Computed values

Task: estimate the r2SCAN+U result for TiV(PO4)2 (C2/m).
Answer: density 3.63 g/cm^3 and energy relative to the most stable decomposition products -1 meV per atom

Task: estimate the DFT-r2SCAN result for Cu₂Cr₃SbS₈ (#166).
Answer: shear modulus of elasticity 48.4 GPa, E-modulus 124 GPa, Poisson ratio (ν) 0.28, density 4.36 g/cm^3, incompressibility K 92.6 GPa and A_U 0.16

Q: What does DFT-r2SCAN give for ZrCuAu (#107)?
A: The magnetization M is 0.00 μB/atom.

Q: What does r2SCAN+rVV10 give for Cs₂U₃S₈ (#12)?
A: The m_h* (∥ b) is 0.65 m_0 and the hole effective mass along the c axis is 12 m_0.